Task: estimate the phonons alone in PBEsol, at 300 K result for 1T-SiTe2 (P-3m1).
Answer: mean free path of electrons at 300 K 3.4 nm

Task: estimate the phonons alone in PBEsol, at 300 K result for PaGe (Fm$\bar{3}$m).
Answer: mean free path of electrons at 300 K 8.7 nm

Task: estimate the phonons alone in r²SCAN, at 300 K result for fluorite-type Sn$_2$Pt.
Answer: mean free path of electrons at 300 K 14.0 nm

Q: What does phonons alone in PBEsol, at 300 K give for Pd2Be (I4/mmm)?
A: The mean free path of electrons at 300 K is 27.0 nm.